DFT results

When swedenborgite (Be4NaO7Sb) is calculated with r²SCAN, the mean on site force constant (Na) is 32 N/m, the mean on site force constant (Be) is 264 N/m, the mean on site force constant (Sb) is 661 N/m and the mean on site force constant (O) is 296 N/m.
When the Ti-Rh compound Ti3Rh5 (Pbam) is calculated with r²SCAN, the mean on site force constant (Ti) is 142 N/m and the mean on site force constant (Rh) is 151 N/m.
We ran r2SCAN+U+rVV10 on the rubidium nickel bromide RbNiBr3 (P63/mmc) and found that its mean on site force constant (Rb) is 16 N/m, its mean on site force constant (Ni) is 97 N/m and its mean on site force constant (Br) is 61 N/m.
We ran r2SCAN+rVV10 on BiSSbTe2 (R3m) and found that its mean on site force constant (Bi) is 86 N/m, its mean on site force constant (Sb) is 76 N/m, its mean on site force constant (Te) is 81 N/m and its mean on site force constant (S) is 50 N/m.
We ran r2SCAN+U on CrGaGeO6 (P42nm) and found that its mean on site force constant (Ga) is 252 N/m, its mean on site force constant (Cr) is 396 N/m, its mean on site force constant (Ge) is 339 N/m and its mean on site force constant (O) is 248 N/m.
We ran r²SCAN on Ag2Cr2GeS6 (C2/m) and found that its mean on site force constant (Ag) is 79 N/m, its mean on site force constant (Cr) is 202 N/m, its mean on site force constant (Ge) is 162 N/m and its mean on site force constant (S) is 156 N/m.
When InGeTe3 (P-31m) is calculated with r2SCAN+rVV10, the mean on site force constant (In) is 69 N/m, the mean on site force constant (Ge) is 185 N/m and the mean on site force constant (Te) is 90 N/m.
When 8H-CSi (P63mc) is calculated with r²SCAN, the mean on site force constant (Si) is 421 N/m and the mean on site force constant (C) is 406 N/m.
When Al(OH)2Cl·2H2O (C2/c) is calculated with r2SCAN+rVV10, the mean on site force constant (Al) is 373 N/m, the mean on site force constant (O) is 540 N/m, the mean on site force constant (H) is 269 N/m and the mean on site force constant (Cl) is 42 N/m.
We ran r2SCAN+U on InVF3 (Pm-3m) and found that its mean on site force constant (In) is 25 N/m, its mean on site force constant (V) is 229 N/m and its mean on site force constant (F) is 79 N/m.
When the cobalt gold sulfide CoAuS2 (R-3m) is calculated with r²SCAN, the mean on site force constant (Co) is 284 N/m, the mean on site force constant (Au) is 112 N/m and the mean on site force constant (S) is 227 N/m.
We ran r²SCAN on the sodium silver arsenide Na2AgAs (Cmcm) and found that its mean on site force constant (Na) is 28 N/m, its mean on site force constant (Ag) is 89 N/m and its mean on site force constant (As) is 93 N/m.